crystal	symmetry	system	theory	remark	average lattice thermal conductivity at 300 K (r2SCAN+rVV10) [W/mK]	minimum over directions of the lattice thermal conductivity κ_l at 300 K from r2SCAN Boltzmann transport [W/mK]	r2SCAN Boltzmann-transport lattice thermal conductivity anisotropy (highest/lowest direction) at 300 K	average frequency-normalised phonon linewidth at 300 K (Boltzmann transport, r2SCAN) [%]	off-diagonal fraction κ_OD/κ_L at 300 K (BTE, r2SCAN) [%]
Po2Th	P-3m1, No. 164	temperature: 300	Boltzmann equation in r2SCAN+rVV10	relaxed again to a volume 8% larger than its try's	3.16	1.06	3.98	1.04	0.71
magnesium tin phosphide MgSnP2	P-4m2, No. 115	temperature: 300	Boltzmann equation in r2SCAN+rVV10	-	27.6	22.10	1.37	0.70	0.16
cesium zinc tin telluride Cs2ZnSnTe4	C2/c, No. 15	temperature: 300	Boltzmann equation in r2SCAN+rVV10	-	0.26	0.20	1.48	7.26	47.67
thallium indium telluride TlIn3Te3	Pnnm, No. 58	temperature: 300	Boltzmann equation in r2SCAN+rVV10	-	0.68	0.47	1.94	2.93	13.52